At the r2SCAN+U level, InVF6 (Fm-3m) shows a conduction-band effective mass of 34.00 m₀.

According to HLE17, orthorhombic LaAuO₂ (Pnnm) (remark: doubtful) has a conduction-band effective mass of 8.53 m₀.

At the rev-vdW-DF2 level, tetragonal CsAgC₂ (P4/mmm) shows a conduction-band effective mass of 0.52 m₀.

According to r2SCAN+rVV10, triclinic C₁₂H₁₉BO₃ (P1̄) has a conduction-band effective mass of 4.00 m₀.

At the r2SCAN level, monoclinic La₂OS₂ (P2₁/c) shows a conduction-band effective mass of 2.00 m₀.

According to r2SCAN, rhombohedral RbK₂Cu₃P₂ (R3̄m) ([112̄0] axis strained uniaxially by +1.5%) (remark: doubtful) has a conduction-band effective mass of 0.41 m₀.

At the r2SCAN level, orthorhombic AlSnO(BO₃) (Pnma) shows a conduction-band effective mass of 1.60 m₀.

According to r2SCAN+rVV10, orthorhombic ordered Hg₀.₂₅Zn₀.₇₅Te (Pmn2₁) has a conduction-band effective mass of 0.10 m₀.